{"formula": "MgPd14Sb", "sg": "P4/mmm, No. 123", "xc": "r²SCAN", "density ρ [g/cm³]": 11.11, "E_hull (compound itself excluded from the hull) [meV per atom]": 13, "cohesive energy [eV atom⁻¹]": 4.08, "DOS at EF [per eV per atom]": 1.05}
{"formula": "Ba2IrSnN", "sg": "P4/mmm, No. 123", "xc": "r²SCAN+rVV10", "bulk resistivity times mean free path along the axis where the product is largest [×10⁻¹⁶ Ω m²]": 21.5}
{"formula": "LaPt3Au9", "sg": "C2/m, No. 12", "xc": "r²SCAN", "imaginary part of the interband dielectric function at 0.5 eV": 49, "imaginary part of the interband dielectric function at 0.75 eV": 44, "imaginary part of the interband dielectric function at 1 eV": 35, "imaginary part of the interband dielectric function at 1.25 eV": 29, "imaginary part of the interband dielectric function at 1.5 eV": 25, "imaginary part of the interband dielectric function at 2 eV": 21}
{"formula": "BaSiF6", "sg": "R-3m", "xc": "r²SCAN", "density ρ [g/cm³]": 4.44, "E_hull (compound itself excluded from the hull) [meV per atom]": -159, "cohesive energy [eV atom⁻¹]": 5.34, "experimental value": "density = 4.279 g/cm³ (listed as specific gravity)"}
{"formula": "ThPaSi2O8", "sg": "I-4m2, No. 119", "xc": "r²SCAN shifted to the HSE06 gap", "no(589 nm)": 1.80, "refractive index at 589 nm for light polarized along c": 1.84}
{"formula": "CaGeF6", "sg": "Fm-3m, No. 225", "xc": "HSE", "computed band gap Eg [eV]": 8.8}
{"formula": "CaMg3O4", "sg": "Cmmm, No. 65", "xc": "HSE", "computed direct band gap [eV]": 5.81, "computed Eg (with SOC) [eV]": 5.80}
{"formula": "CuTe2I", "sg": "P21/c, No. 14", "xc": "r²SCAN+rVV10", "monolayer electron affinity χ [eV]": 4.20, "monolayer thickness t (top to bottom atomic plane) [Å]": 3.39, "basal spacing of the crystal [Å]": 5.78, "minimum interatomic separation between neighbouring layers [Å]": 3.55}